Within MACE-MPA-0 (machine-learned potential), Zn5MgS2Se3Te in Pm is found to have a unit cell volume of 288.1 Å³ and a number of formula units Z of 1.

Ti6NbBi in Amm2 was studied in r2SCAN meta-GGA, where its volume of the conventional unit cell (16 atoms) equals 289.3 Å³.

Within r2SCAN meta-GGA, Zr18H in R-3m is found to have a cell volume (hexagonal axes, Z = 3) of 1273 Å³ and a volume per atom of 22.34 Å³.

Within GGA-PBEsol, HfBaTe3 in R-3c is found to have a unit cell volume (hexagonal axes) of 1010 Å³, a number of formula units Z of 6 and a volume per atom of 33.66 Å³.

Within GGA-PBEsol, NbBSi2 in R3m is found to have a cell volume V (hexagonal axes, Z = 3) of 163.6 Å³ and a volume per atom of 13.63 Å³.

Within PET-MAD-S 1.6 (machine-learned potential), Ga2Au3 in P-3m1 is found to have a conventional cell volume (5 atoms) of 95.03 Å³ and a volume per atom of 19.01 Å³.

Al2GaAs3 in I-4m2 was studied in GGA-PBEsol, where its unit cell volume (12 atoms) equals 274.4 Å³.

Within HSE06 hybrid DFT, CaO (burnt lime) is found to have a unit cell volume (8 atoms) of 110.5 Å³ and a volume per atom of 13.81 Å³.

GaLuRb2Cl6 in R-3 was studied in HSE06 hybrid DFT, where its cell volume V (hexagonal axes) equals 973.4 Å³ and its number of formula units Z equals 3.

Within GGA-PBE, MgO in Fm-3m is found to have a unit-cell volume (Z = 4) of 78.47 Å³.

BaSnN2 in R-3m was studied in r2SCAN meta-GGA, where its cell volume (hexagonal axes) equals 191.0 Å³ and its number of atoms in the cell equals 12.

WMoS2Se2 in R3m was studied in CHGNet 0.3.0+D3(BJ) (machine-learned potential), where its volume of the unit cell (hexagonal axes, 18 atoms) equals 335.3 Å³.

Within HSE06 hybrid DFT, SnInCuTeSe3 in P1 is found to have a unit cell volume of 199.9 Å³, a number of atoms in the cell of 7 and a volume per atom of 28.55 Å³.

C12H17NO3 in P-1 was studied in r2SCAN+rVV10, where its cell volume equals 521.4 Å³ and its number of formula units Z equals 2.

Within PET-OMat-S (machine-learned potential), SrMnO3 (strontium manganese trioxide) in I4/mcm is found to have a unit cell volume of 233.3 Å³ and a number of formula units Z of 4.

HfLiCs3O4 in P2_1/m was studied in HSE06 hybrid DFT, where its unit cell volume equals 472.5 Å³, its number of formula units Z equals 2 and its volume per atom equals 26.25 Å³.

NaN3 in C2/m was studied in r2SCAN meta-GGA, where its volume of the conventional unit cell (Z = 2) equals 111.9 Å³.

Within GGA-PBEsol, Al2Ga5NAs6 in R3m is found to have a conventional cell volume (hexagonal axes, 42 atoms) of 885.4 Å³.

Within GGA-PBEsol, Cu2POF5 in Imm2 is found to have a volume of the conventional unit cell of 256.6 Å³ and a number of formula units Z of 2.

Within GGA-PBEsol, CuHg2GaSe4 in I-4 is found to have a unit cell volume of 397.8 Å³, a number of atoms in the cell of 16 and a volume per atom of 24.86 Å³.

Within PET-MAD-S 1.6 (machine-learned potential), Mo2NbSi6 in C2/m is found to have a unit cell volume (Z = 2) of 246.2 Å³.

KNaMg2F6 in Fm-3m was studied in HSE06 hybrid DFT, where its volume of the unit cell equals 496.4 Å³, its number of formula units Z equals 4 and its volume per atom equals 12.41 Å³.

orthorhombic LaTiO3 in Pnma was studied in HSE06 hybrid DFT, where its volume of the unit cell equals 249.2 Å³, its number of atoms in the cell equals 20 and its volume per atom equals 12.46 Å³.

Be16Si16BiAs31 in C2 was studied in HSEsol, where its unit cell volume equals 2397 Å³ and its number of formula units Z equals 2.